{"compound": "Sc8CN3S3", "space_group": "R-3m", "method": "DFT (r2SCAN)", "remark": "metallic, and in good metals electrons carry most of the heat", "Pugh's ratio B/G": 1.40, "longitudinal sound velocity [km s⁻¹]": 8.30, "sound velocity vT (shear mode) [km s⁻¹]": 5.02, "Debye-averaged speed of sound [km s⁻¹]": 5.54, "θD [K]": 669, "κ_min [W/(m·K)]": 1.7}
{"compound": "RbVOF₃", "space_group": "Pbam", "method": "r2SCAN+U", "mean atoms-in-molecules (AIM) basin volume for Rb [Å³]": 25.9, "mean atoms-in-molecules (AIM) basin volume for V [Å³]": 7.3, "mean atoms-in-molecules (AIM) basin volume for O [Å³]": 18.9, "mean atoms-in-molecules (AIM) basin volume for F [Å³]": 14.3}
{"compound": "Cr₂Ni₉Zn", "space_group": "P4/mmm", "method": "DFT (r2SCAN)", "hyperbolic spectral bandwidth Δ(ħω) [eV]": 0.00, "mean imaginary part of the interband dielectric function from 800 to 2500 nm": 58}
{"compound": "TlInNpBr₆", "space_group": "P4₂nm", "method": "r2SCAN+U", "distance to the convex hull [meV per atom]": 134, "crystal density [g/cm^3]": 4.61}